DFT results

The (101) surface of chalcopyrite BeSiAs2 (top layer half a plane of As, then Be) was studied in r2SCAN meta-GGA, where its vertical relaxation of surface arsenic (negative towards the centre of the slab) equals -0.14 angstrom.
Ni3Li2F8 (space group C2/m) was studied in r2SCAN+U, where its compression modulus equals 63 GPa.
VCuK2S4 (space group Fddd) was studied in r2SCAN+rVV10, where its K 3p PDOS per atom integrated over occupied states equals 6.0, its normalized first moment of the occupied K 3p projected density of states about the VBM equals -13.43 eV, its Cu 3d PDOS per atom integrated over occupied states equals 9.6, its normalized first moment of the occupied Cu 3d projected density of states about the VBM equals -2.21 eV, its V 3d PDOS per atom integrated over occupied states equals 3.8 and its normalized first moment of the occupied V 3d projected density of states about the VBM equals -2.73 eV.
Ni2CuAl (space group I-4m2) was studied in r2SCAN+rVV10, where its density of electronic states g(E) within roughly 0.2 eV on either side of the Fermi level equals 0.489 states/eV per atom, its mean Fermi velocity ⟨v_F⟩ equals 4.953 10⁵ m/s, its polarization-averaged intraband plasma energy equals 5.588 eV, its in-plane Drude plasma frequency equals 4.828 eV, its ħω_p,c equals 6.859 eV and its orientationally averaged ρλ figure of merit equals 8.795 10⁻¹⁶ Ω m².
Within r2SCAN meta-GGA, BaPtTeO6 (space group P312) is found to have an isochoric specific heat capacity (298 K) of 0.301 J g⁻¹ K⁻¹.
NiGe2O5 (space group P-1) was studied in r2SCAN+U, where its E_form equals -1.72 eV/atom.
IrTi (space group Cmcm) was studied in r2SCAN meta-GGA, where its closest Ti–Ir contact distance equals 2.53 angstrom.
Within HSE06 hybrid DFT, Al3CuP2Se2 (space group P-4m2) is found to have a high-frequency dielectric constant of 6.74, a refractive index of 2.60, a n_max − n_min of 0.030, a reflectance R (hν < E_g) of 0.197 and an electronic polarizability of 26.4 Å³ per formula unit.
MgAg2Sr2O2Se2 (space group I4/mmm) was studied in AK13, where its theoretical smallest direct gap equals 2.123 eV.
Within r2SCAN meta-GGA, the (10-1) surface of Ge2TeS (space group P21/m) (ending in Ge over Te, from the bulk band edges) is found to have a surface ionisation energy of 4.53 eV.
Within r2SCAN+rVV10, the (213) surface of ZnCaF4 (space group I41/a) (remark: perhaps lowered by a distortion) is found to have a surface energy per unit area of 0.69 J/m2.
ordered AlSb0.25P0.75 (space group P21) was studied in HISS, where its lowest zone-center optical phonon frequency (negative if imaginary) equals 90.94 cm-1.
cubic NbO(110) on monoclinic Cu6Sn5(100) was studied in r2SCAN+rVV10, where its interface separation energy equals 2.08 J/m2, its minimum atom–atom distance between film and substrate equals 2.18 angstrom and its contact potential equals -2.02 eV.
Within HSE06 hybrid DFT, potassium-site iron in cubic K2CsSb (remark: further charges may be stable) is found to have a charge-state transition level (+/−) referenced to the VBM of 1.04 eV and a charge-state transition level (+/−) under the CBM of 0.73 eV.
Within MACE-MPA-0 (machine-learned potential), Li10GeP2S12 (space group P42mc) is found to have an atomic volume of 19.8 Å³/atom.
PdTi2P2 (space group P63/mmc) was studied in r2SCAN meta-GGA, where its compression modulus equals 153 GPa.
PtCs2Te2S (space group P1) was studied in r2SCAN+rVV10, where its crystallographic density D_x equals 5.83 g cm⁻³, its energy relative to the most stable decomposition products equals 28 meV/atom and its cohesive energy (E_coh) equals 3.54 eV/atom.
RuIr3Rh4Mn4Si4 (space group P-43m) was studied in MACE-MPA-0 (machine-learned potential), where its Hill shear modulus equals 62.76 GPa, its VRH-averaged elastic modulus E equals 172.6 GPa, its second-order elastic constant C11 equals 274.6 GPa, its second-order elastic constant C12 equals 208.7 GPa, its second-order elastic constant C44 equals 96.41 GPa and its Poisson's ratio (Hill) equals 0.375.
PtPdBa2 (space group P21/m) was studied in r2SCAN meta-GGA, where its compression modulus equals 39 GPa.
Sr3PdIrO6 (space group C2/c) was studied in r2SCAN meta-GGA, where its stiffness matrix element C44 equals 49.2 GPa, its stiffness matrix element C55 equals 61.8 GPa, its stiffness matrix element C66 equals 49.7 GPa, its stiffness matrix element C15 equals -7.9 GPa, its stiffness matrix element C25 equals 0.0 GPa and its stiffness matrix element C35 equals 3.4 GPa.
Ag2HgCl2F2 (space group C2/m) was studied in r2SCAN meta-GGA, where its effective hole mass parallel to b equals 0.80 m_0, its hole effective mass m_h* at 16° from [100] equals 3.1 m_0 and its hole effective mass at 16° from the normal to the ab plane equals 22 m_0.
CoFe8 (space group I4/mmm) was studied in r2SCAN meta-GGA, where its per-axis rms displacement of Fe atoms from equilibrium at 0 K equals 0.039 angstrom and its per-axis rms displacement of Co atoms from equilibrium at 0 K equals 0.038 angstrom.
Within r2SCAN meta-GGA, ordered In0.6Ga0.4 (space group C2/c) is found to have a crystallographic density D_x of 6.76 g cm⁻³.
Within r2SCAN with HSE06's shift, melt-quenched amorphous As23Si15Te62 (remark: a learned potential made the glass) is found to have a refractive index n at λ = 1550 nm of 3.922.
Fe7Mn (space group I4/mmm) was studied in r2SCAN meta-GGA (remark: without LO-TO splitting), where its highest Γ-point phonon frequency equals 292 cm-1.
Within r2SCAN+U, MgCuSi2O6 (space group C2/c) is found to have a Cu-site V_zz of 23.6 ×10²¹ V/m², a η of the EFG at Cu of 0.19, an absolute value of eQV_zz/h at the copper nucleus of 126 MHz, a maximum copper nuclear quadrupole resonance (NQR) frequency of 63.2 MHz, a Mg-site V_zz of -3.63 ×10²¹ V/m² and a η of the EFG at Mg of 0.08.
ordered CdAl0.5In1.5O4 (space group R-3m) was studied in r2SCAN+rVV10, where its E_form equals -1.97 eV/atom.
Within DD-RSH-CAM, Cs4BiAsO5 (space group Cm) (on the lattice of Cs4BiSbO5) is found to have a theoretical E_gap of 4.90 eV.
Ag2LaF11 (space group Ibam) was studied in r2SCAN meta-GGA, where its theoretical minimum vertical gap between the valence and conduction bands equals 0.61 eV.
Within r2SCAN+U, PbV2O10P2 (space group P21/c) is found to have a shear modulus of 31.2 GPa, a Young's modulus E of 82.9 GPa, a Poisson's ratio ν of 0.33, a crystallographic density D_x of 4.66 g cm⁻³, a bulk modulus (K) of 78.8 GPa and a universal anisotropic index of 1.2.
Within r2SCAN+rVV10, NaTe2 (space group I4/mmm) is found to have an atomic volume of 32.1 Å³/atom.
Within optB88-vdW, naquite (FeSi) is found to have a magnetic moment of 0.00 μB/atom. Experimentally, FeSi (phase not stated) has a saturation moment per atom of 0.1 μB (5 K, disordered alloy, per Fe atom, magnetisation measurements).